First-principles data

Calculations on Y3C3SBr (C2/m) with r2SCAN+rVV10 yield an atomic volume of 18.5 A^3/atom.